Simulation summary

[r²SCAN+rVV10] Cl2CsRb (space group No. 166): unit cell volume (hexagonal axes) = 457.7 Å³, number of formula units Z = 3
[GGA-PBE] L10 AuAg (space group P4/mmm): unit-cell volume = 35.64 Å³, number of atoms in the cell = 2, volume per atom = 17.82 Å³
[r²SCAN+rVV10] CsGa6Sb7 (space group No. 4): conventional cell volume (Z = 4) = 1743 Å³
[GGA-PBE] TaMo3N4 (space group R-3m): conventional cell volume (hexagonal axes, 24 atoms) = 249.2 Å³
[r²SCAN] Zr4Ru2Rh (space group R-3m): volume of the unit cell (hexagonal axes, 21 atoms) = 404.9 Å³, volume per atom = 19.28 Å³
[GGA-PBEsol] Co5Te6 (space group No. 148): volume of the unit cell (hexagonal axes) = 596.2 Å³, number of formula units Z = 3, volume per atom = 18.07 Å³
[r²SCAN] F6MoSr (space group No. 12) (remark: doubtful: it relaxed to a cell whose proportions differ from the given one's by over 8%): unit cell volume = 225.4 Å³, number of atoms in the cell = 16
[PET-MAD-S 1.6 (machine-learned potential)] Ag2CuFrS2 (space group No. 12) (remark: doubtful: it relaxed to a cell whose proportions differ from the given one's by over 8%): volume of the unit cell (12 atoms) = 373.2 Å³, volume per atom = 31.10 Å³